DFT results

Crystal  Symmetry  Method  Remark  Result
YGaN₂ (yttrium gallium nitride)  I4̄2d  r2SCAN meta-GGA  -  unit-cell volume 212.2 Å³; number of formula units Z 4
SrO₂ (strontium oxide)  I4/mmm  DFT (PBE)  -  volume of the conventional unit cell (Z = 2) 86.58 Å³; volume per atom 14.43 Å³
EuNiGe₃ (europium nickel germanide)  I4mm  HSE06 hybrid DFT  -  volume of the conventional unit cell 185.0 Å³; number of atoms in the cell 10
Ag₂Ba₂CSe  P6̄m2  DFT (PBEsol)  -  unit cell volume 146.1 Å³; number of atoms in the cell 6
W₃ReS₈ (tungsten rhenium sulfide)  P6̄m2  rev-vdW-DF2  -  conventional cell volume (Z = 1) 214.5 Å³; volume per atom 17.88 Å³
TiCuGa intermetallic  P6̄2m  HSE06 hybrid DFT  -  conventional cell volume 130.8 Å³; number of formula units Z 3
HfSi  Cmcm  PET-OMat-S (machine-learned potential)  -  unit cell volume (Z = 4) 160.7 Å³
CsKC₈ (cesium potassium carbide)  P3̄m1  r2SCAN+rVV10  -  unit-cell volume 420.4 Å³; number of formula units Z 2; volume per atom 21.02 Å³
Sc3PtAu2  P-3m1  AM05  -  unit cell volume (Z = 1) 110.0 Å³
B₅O₂₄P₅Pb₄  C2  r2SCAN meta-GGA  -  volume of the conventional unit cell (76 atoms) 942.4 Å³
Er₂RuNi₃ intermetallic  P6₃/mmc  DFT (PBE)  -  volume of the unit cell 188.2 Å³; number of atoms in the cell 12
BaSnO₃ (barium tin oxide)  Imma  rigid-ion Morse (force field)  doubtful  unit cell volume 280.8 Å³; number of atoms in the cell 20
rock-salt GaSb  -  DFT (PBEsol)  -  unit cell volume 184.6 Å³; number of atoms in the cell 8
Mo₃Cr₃Si₂ (molybdenum chromium silicide)  R32  DFT (PBE)  -  cell volume V (hexagonal axes, 24 atoms) 318.6 Å³; volume per atom 13.27 Å³
Sr₃Ca₃HfO₈ (strontium calcium hafnium oxide)  C2/m  r2SCAN meta-GGA  -  volume of the conventional unit cell 480.1 Å³; number of atoms in the cell 30
Si2SnGe  P31m  DFT (PBEsol)  -  unit cell volume 286.7 Å³; number of formula units Z 3
AgAlTe2  I-42d  revTPSS  -  conventional cell volume 487.4 Å³; number of formula units Z 4; volume per atom 30.46 Å³
Lu2AgCuS4  P3m1  r2SCAN meta-GGA  -  unit-cell volume (8 atoms) 167.8 Å³; volume per atom 20.97 Å³
Ca2FeH6  Fm-3m  r2SCAN+rVV10  -  unit cell volume (Z = 4) 336.2 Å³
Li₃PdH₃ (lithium palladium hydride)  P6₃/m  r2SCAN meta-GGA  -  unit cell volume (Z = 2) 170.7 Å³; volume per atom 12.19 Å³
BaCaAsP  P3m1  r2SCAN meta-GGA  -  cell volume (4 atoms) 121.3 Å³
P₄Se₄  P2₁/c  r2SCAN+rVV10  -  conventional cell volume (Z = 4) 798.7 Å³; volume per atom 24.96 Å³
GaIn₂Sb₃ (gallium indium antimonide)  P3m1  PET-OMat-S (machine-learned potential)  -  volume of the conventional unit cell (6 atoms) 206.5 Å³; volume per atom 34.42 Å³
CaPt₄Si₄ (calcium platinum silicide)  I4/m  DFT (PBE)  -  unit cell volume 364.7 Å³; number of atoms in the cell 18